crystal  symmetry  theory  remark  mixing enthalpy with respect to Cmmm V₅Cr and Cmmm Nb₅Cr [meV per atom]
Nb₃V₂Cr  Cmmm  DFT-PBEsol  doubtful: the cell and its end members may not have kept one structure  33.36